Computed values

formula & space group & case & theory & remark & result \\
\hline
monoclinic Mg6SeS5 & C2/m, no. 12 & - & DFT-r2SCAN & - & rms displacement along one axis at 298 K (Mg) 0.096 Å; rms displacement along one axis at 298 K (Se) 0.079 Å; rms displacement along one axis at 298 K (S) 0.082 Å \\
cubic Bi2Sn2O7(110) on top of α-SrTa2O6(001) & - & - & r2SCAN+rVV10 with HSE06 band edges & - & valence offset (film less substrate) 0.140 eV; conduction offset (film less substrate) -1.15 eV \\
Na2SnBr4 & Cmmm & - & DFT (LDA) & - & calculated band gap 2.4 eV \\
monoclinic Fe2P5O15 & Pc, no. 7 & - & r2SCAN+U & - & electrons per atom (filled shells, Fe 3d) 5.8; band centre from the valence band top (filled shells, Fe 3d) -5.52 eV; electrons per atom (filled shells, P 3p) 1.0; band centre from the valence band top (filled shells, P 3p) -7.45 eV; electrons per atom (filled shells, O 2p) 4.8; band centre from the valence band top (filled shells, O 2p) -5.11 eV \\
monoclinic InAlTe3 & Cc, no. 9 & - & r2SCAN+rVV10 shifted to the HSE06 gap & - & refractive index at 589 nm (nearly perpendicular to the bc plane) 3.33; refractive index at 589 nm (along b) 3.46; refractive index at 589 nm (at 4° from c) 4.06 \\
tetragonal hafnium orthosilicate & I4_1/amd, no. 141 & H_i-P_Si & DFT-HSE06 & some electrons of P_Si–H_i(-4) may be the host's own & metastable transition level above valence band (-3/-4) 6.04 eV; metastable transition level below conduction band (-3/-4) 1.20 eV \\
orthorhombic SmZn2 & Imma, no. 74 & - & DFT-r2SCAN & - & nearest neighbours (Zn–Zn) 2.58 Å; nearest neighbours (Sm–Zn) 3.07 Å \\
K6Mg3As4S12 & I-43d & temperature: 300 & Boltzmann equation in r2SCAN & - & mean lattice thermal conductivity in r2SCAN at 300 K 0.37 W/(m K); lattice thermal conductivity in its worst direction at 300 K by the Boltzmann equation in r2SCAN 0.37 W/(m K); ratio of the best direction's lattice thermal conductivity to the worst's at 300 K by the Boltzmann equation in r2SCAN 1.00; mean width of the phonons, as a share of their frequency, at 300 K by the Boltzmann equation in r2SCAN 6.85 %; share of the lattice thermal conductivity that is tunnelling between modes at 300 K by the Boltzmann equation in r2SCAN 61.46 % \\